Simulation summary

At the r²SCAN level, ZrBa6O8 (Fm-3m) shows a cell volume V (Z = 4) of 1250 Å³.
According to r2SCAN+rVV10, chalcopyrite BeGeP2 has a cell volume V of 277.6 Å³ and a number of atoms in the cell of 16.
According to MACE-MPA-0 (machine-learned potential), Cu2ScLaO4 (C2/m) has a cell volume V (16 atoms) of 253.1 Å³.
At the r²SCAN level, Ni2Zr2Si3 (C2/m) shows a cell volume V (28 atoms) of 427.0 Å³.
According to PBEsol, CaAl2S4 (calcium thioaluminate) (I-4) has a cell volume V (14 atoms) of 308.1 Å³.
According to PET-OMat-S+D3(BJ) (machine-learned potential), VTiO3 (R3c) has a cell volume V (hexagonal axes) of 319.8 Å³ and a number of formula units Z of 6.
At the r2SCAN+U level, SrFeSi2O6 (C2221) shows a cell volume V (Z = 4) of 562.0 Å³ and a volume per atom of 14.05 Å³.
At the HSE06 level, FeTi2Hf (Immm) shows a cell volume V of 129.4 Å³ and a number of atoms in the cell of 8.